r2SCAN+rVV10 predicts that SrSn2Se4 in #62 has a Bader partial charge averaged over Sr sites of 1.54 e, a Bader partial charge averaged over Sn sites of 1.15 e and a Bader partial charge averaged over Se sites of -0.96 e. DFT (r2SCAN) gives Fr3Mg2F7 in #139 a Bader partial charge averaged over Fr sites of 0.92 e, a Bader partial charge averaged over Mg sites of 1.80 e and a Bader partial charge averaged over F sites of -0.91 e. DFT (r2SCAN) predicts that K2RhCl2F4 in #139 has a Bader partial charge averaged over K sites of 0.90 e, a Bader partial charge averaged over Rh sites of 1.74 e, a Bader partial charge averaged over Cl sites of -0.51 e and a Bader partial charge averaged over F sites of -0.63 e. DFT (r2SCAN) predicts that Sc6Co5Ru in #71 has a Bader partial charge averaged over Sc sites of 1.43 e, a Bader partial charge averaged over Co sites of -1.34 e and a Bader partial charge averaged over Ru sites of -1.87 e. DFT (r2SCAN) gives Mg3TiPt12 in P4/mmm a Bader partial charge averaged over Mg sites of 1.66 e, a Bader partial charge averaged over Ti sites of 1.70 e and a Bader partial charge averaged over Pt sites of -0.56 e. DFT (r2SCAN) gives Eu6CrSi2S14 in #143 a Bader partial charge averaged over Eu sites of 1.76 e, a Bader partial charge averaged over Cr sites of 1.39 e, a Bader partial charge averaged over Si sites of 2.73 e and a Bader partial charge averaged over S sites of -1.24 e. r2SCAN+U gives RbK2PuF6 in #14 a Bader partial charge averaged over Rb sites of 0.91 e, a Bader partial charge averaged over K sites of 0.90 e, a Bader partial charge averaged over Pu sites of 2.27 e and a Bader partial charge averaged over F sites of -0.83 e. DFT (r2SCAN) predicts that Y2ZnSn in #11 has a Bader partial charge averaged over Y sites of 1.56 e, a Bader partial charge averaged over Zn sites of -1.35 e and a Bader partial charge averaged over Sn sites of -1.77 e. DFT (r2SCAN) predicts that B33 ZrNi in #63 has a Bader partial charge averaged over Zr sites of 1.45 e and a Bader partial charge averaged over Ni sites of -1.45 e. DFT (r2SCAN) gives LiPaNpO6 in #163 a Bader partial charge averaged over Li sites of 0.91 e, a Bader partial charge averaged over Pa sites of 3.04 e, a Bader partial charge averaged over Np sites of 2.83 e and a Bader partial charge averaged over O sites of -1.13 e. DFT (r2SCAN) gives Zr3NiRhPtAl3 in #174 a Bader partial charge averaged over Zr sites of 1.62 e, a Bader partial charge averaged over Ni sites of -2.99 e, a Bader partial charge averaged over Rh sites of -2.49 e, a Bader partial charge averaged over Pt sites of -2.78 e and a Bader partial charge averaged over Al sites of 1.14 e. DFT (r2SCAN) gives Sc3SnN in #65 a Bader partial charge averaged over Sc sites of 1.38 e, a Bader partial charge averaged over Sn sites of -2.07 e and a Bader partial charge averaged over N sites of -2.06 e. r2SCAN+rVV10 predicts that GdSbI6 in #5 has a Bader partial charge averaged over Gd sites of 1.87 e, a Bader partial charge averaged over Sb sites of 1.06 e and a Bader partial charge averaged over I sites of -0.49 e. DFT (r2SCAN) gives LaNiPtSb2 in #129 a Bader partial charge averaged over La sites of 1.59 e, a Bader partial charge averaged over Ni sites of -0.43 e, a Bader partial charge averaged over Pt sites of -0.99 e and a Bader partial charge averaged over Sb sites of -0.09 e. DFT (r2SCAN) predicts that Pd14PtZn in #38 has a Bader partial charge averaged over Pd sites of -0.02 e, a Bader partial charge averaged over Pt sites of -0.32 e and a Bader partial charge averaged over Zn sites of 0.64 e. r2SCAN+rVV10 gives Sr8PdCu2 in #12 a Bader partial charge averaged over Sr sites of 0.70 e, a Bader partial charge averaged over Pd sites of -2.29 e and a Bader partial charge averaged over Cu sites of -1.64 e. DFT (r2SCAN) gives CrSnSe2 in #1 a Bader partial charge averaged over Cr sites of 1.04 e, a Bader partial charge averaged over Sn sites of 0.76 e and a Bader partial charge averaged over Se sites of -0.90 e. DFT (r2SCAN) gives YCo3Si7 in R-3c a Bader partial charge averaged over Y sites of 1.69 e, a Bader partial charge averaged over Co sites of -0.76 e and a Bader partial charge averaged over Si sites of 0.08 e. DFT (r2SCAN) gives NaPmS2 in #166 a Bader partial charge averaged over Na sites of 0.87 e, a Bader partial charge averaged over Pm sites of 1.95 e and a Bader partial charge averaged over S sites of -1.41 e. DFT (r2SCAN) predicts that half-Heusler MgPdSb in #216 has a Bader partial charge averaged over Mg sites of 1.61 e, a Bader partial charge averaged over Pd sites of -1.26 e and a Bader partial charge averaged over Sb sites of -0.35 e. DFT (r2SCAN) gives Mg2SeS in R-3m a Bader partial charge averaged over Mg sites of 1.70 e, a Bader partial charge averaged over Se sites of -1.68 e and a Bader partial charge averaged over S sites of -1.72 e. DFT (r2SCAN) gives BaRh4B4 in P42/n a Bader partial charge averaged over Ba sites of 1.27 e, a Bader partial charge averaged over Rh sites of -0.29 e and a Bader partial charge averaged over B sites of -0.03 e. r2SCAN+U predicts that Ba2PuAmO6 in #71 has a Bader partial charge averaged over Ba sites of 1.59 e, a Bader partial charge averaged over Pu sites of 2.40 e, a Bader partial charge averaged over Am sites of 2.28 e and a Bader partial charge averaged over O sites of -1.31 e. DFT (r2SCAN) gives ScRhCuGa in #216 a Bader partial charge averaged over Sc sites of 1.56 e, a Bader partial charge averaged over Rh sites of -1.24 e, a Bader partial charge averaged over Cu sites of -0.39 e and a Bader partial charge averaged over Ga sites of 0.07 e.